Cu₆La₂Ba₄O₁₃ (space group No. 69) / r2SCAN+U / magnetic moment 0.0 μB per atom
VCu₂NaSe₄ (space group No. 111) / r2SCAN+rVV10 / calculated band-gap energy 0.9 eV
Pd₆NiMo₂ (space group No. 69) / r2SCAN+SOC / Ni orbital moment for magnetization along the c axis 0.050 Bohr magnetons / m_orb(Ni) for M ∥ b 0.051 Bohr magnetons
Pu₂SrCs₃O₉ (space group No. 8) / r2SCAN meta-GGA / energy above the convex hull 49 meV atom⁻¹ / cohesive energy (E_coh) 4.88 eV per atom / density 6.93 g/cm³ / formation energy with SOC -2.560 eV per atom
Hf3Co8Cu (space group R3m), transition: Curie / r2SCAN linear response, Monte Carlo / TC from linear-response Jij 717 K
Na2ZnGe (space group Cmcm) / HSE06+SOC / relaxation-time-normalized electrical conductivity of the undoped crystal parallel to the c axis at 300 K 6.1 ×10¹⁸ per Ω m s / relaxation-time-normalized electrical conductivity of the undoped crystal parallel to the c axis at 600 K 11 ×10¹⁸ per Ω m s / relaxation-time-normalized electrical conductivity of the undoped crystal parallel to the c axis at 900 K 17 ×10¹⁸ per Ω m s
Sn₅Pd₃Na₂ (space group No. 62) / r2SCAN meta-GGA / calculated band-gap energy 0.0 eV
Sc2MoAl5 (space group I4mm) / GGA-PBEsol / formation energy from the elements -0.3 eV per atom
FePt2Ga (space group I4/mmm), -2% uniaxial strain along [001] / OFR2 / magnetic moment 0.8 μB per atom
K2Cu2ThSe4 (space group C2/m) / r2SCAN+rVV10 shifted to the HSE06 gap / calculated E_onset − Eg 0.64 eV / direct absorption edge (α = 10 μm⁻¹) 3.14 eV / coefficient of direct absorption for 589 nm light 0.70 per μm / η_max of an ideal 0.5 μm thick solar cell (direct transitions only) 14.9 %
Ga₂Si₂O₇ (space group No. 14) / r2SCAN meta-GGA / one-dimensional r.m.s. amplitude of vibration of gallium atoms at 298 K 0.069 angstrom / one-dimensional r.m.s. amplitude of vibration of silicon atoms at 298 K 0.062 angstrom / one-dimensional r.m.s. amplitude of vibration of oxygen atoms at 298 K 0.083 angstrom
BiCaTlF₆ (space group No. 163) / r2SCAN meta-GGA / energy above the convex hull 118 meV atom⁻¹ / cohesive energy (E_coh) 4.20 eV per atom / density 5.18 g/cm³ / formation energy with SOC -2.806 eV per atom
HfCoP (space group Pnma), holes / HSE06+SOC / S (900 K, doping 1e+18 cm⁻³) -39 μV K⁻¹ / S (900 K, doping 1e+19 cm⁻³) -39 μV K⁻¹ / S (900 K, doping 1e+20 cm⁻³) -31 μV K⁻¹ / S (900 K, doping 1e+21 cm⁻³) 42 μV K⁻¹
MgLaSrSbO₆ (space group No. 7) / HSE06 hybrid DFT (remark: with a line 94% as strong at 330 cm⁻¹) / position of the strongest IR peak (HSE06) 373 cm^-1
α-SrBr₂(110)/InSe(0001) [P6₃/mmc] junction / r2SCAN+rVV10 with HSE06 band edges / hole barrier from the film into the substrate -1.44 eV / electron barrier from the substrate into the film 2.94 eV
FrAgAu2S2 (space group C2/m) / r2SCAN+rVV10 / formation energy from the elements -0.5 eV per atom
YCrO3 (space group Pnma), -0.8% uniaxial strain along [100] / r2SCAN meta-GGA (remark: not the ground state) / longest center-to-vertex distance in the Y coordination polyhedron 2.665 angstrom / strain averaged over the two transverse directions 0.271 %
Al₀.₇₃Zr₀.₂₇O₁.₆₃₅ glass / r2SCAN+rVV10 (remark: a learned potential made the glass) / average Al Born effective charge Z* 2.90 e / average O Born effective charge Z* -2.07 e / average Zr Born effective charge Z* 4.74 e
Mo₂Y₂C₃ (space group No. 12) / r2SCAN meta-GGA / magnetic moment 0.0 μB per atom
Ba3Bi4 (space group Fdd2) / r2SCAN+rVV10 shifted to the HSE06 gap / na(589 nm) 3.09 / refractive index along the b axis at 589 nm 3.52 / nc(589 nm) 3.36
KRbSb₂S₄ (space group No. 5) / r2SCAN+rVV10 / EFG tensor eigenvalue Vzz for Rb 3.79 ×10²¹ V/m² / rubidium electric field gradient (EFG) asymmetry parameter 0.51 / magnitude of the Rb quadrupole coupling constant 12.2 MHz / highest nuclear quadrupole resonance frequency of rubidium 6.38 MHz / EFG tensor eigenvalue Vzz for K 1.32 ×10²¹ V/m² / potassium electric field gradient (EFG) asymmetry parameter 0.52
BiAgCa (space group No. 186) / r2SCAN+rVV10 / energy above the convex hull 0.0 meV atom⁻¹ / cohesive energy (E_coh) 3.29 eV per atom / density 7.57 g/cm³ / formation energy with SOC -0.626 eV per atom
Au₃Ba₄Ge₅ (space group No. 187) / r2SCAN meta-GGA / average volume per atom 28 Å3/atom
AgMoO₆P (space group No. 14), N substitutional on O (N_O), site 4e at 0.04 0.16 0.76 / HSE06 hybrid DFT / trap level Et − Ev (0/-1) 1.21 eV / trap depth Ec − Et (0/-1) 2.15 eV
R3m MoS2(0001) on P42/mnm TiO2(101) / r2SCAN+rVV10 with HSE06 band edges / hole barrier from the film into the substrate 1.74 eV / electron barrier from the substrate into the film -0.222 eV
tetragonal sodium thiophosphate (space group No. 114), conduction-band electrons / HSE06+SOC / peak thermoelectric power factor per relaxation time at 300 K 3.2 ×10¹⁰ W/(m K² s) / peak thermoelectric power factor per relaxation time at 600 K 8.5 ×10¹⁰ W/(m K² s) / peak thermoelectric power factor per relaxation time at 900 K 15 ×10¹⁰ W/(m K² s)
amorphous Fe73Ni14P13 / r2SCAN meta-GGA (remark: a learned potential made the glass) / density 7.456 g/cm³ / mean coordination number 12.42 / avg. bond length 2.565 angstrom / formation energy -0.057 eV per atom
Pt₄Ca₄Si₃Ge (space group No. 146) / v2-sregTM / density of states within about 0.4 eV of the Fermi energy 0.285 states/eV per atom
ZrTiC2 (space group R-3m) / r2SCAN meta-GGA / average volume per atom 12 Å3/atom
Zr₂HfS₃Te₃ (space group No. 8), +1.2% biaxial strain in the (001) plane / r2SCAN+D3(BJ) / a-axis length 19.95 angstrom / lattice parameter b 3.831 angstrom / cell length c 6.486 angstrom / density 5.653 g/cm³ / mean distance to the closest neighbouring atom 2.652 angstrom / minimum distance from S to its nearest neighbors 2.490 angstrom
RuMgO₄ (space group No. 30), -0.8% biaxial strain in the (001) plane / r2SCAN meta-GGA / density of states within about 0.4 eV of the Fermi energy 0.635 states/eV per atom / ΔE vs. the undeformed cell -0.102 meV atom⁻¹ / mean biaxial stress (tension positive) -0.308 GPa
Hg₂GeSe₄ (space group No. 82), conduction-band electrons / HSE06+SOC / S (300 K, doping 1e+18 cm⁻³) -222 μV K⁻¹ / S (300 K, doping 1e+19 cm⁻³) -76 μV K⁻¹ / S (300 K, doping 1e+20 cm⁻³) -22 μV K⁻¹